compound, symmetry, functional, bulk over shear modulus, longitudinal sound speed [km/s], transverse sound speed [km/s], mean sound speed [km/s], Debye temperature [K], minimum lattice thermal conductivity [W/(m K)]
CsLiZnS2, I-4m2, DFT-r2SCAN, 1.48, 4.06, 2.42, 2.68, 280, 0.61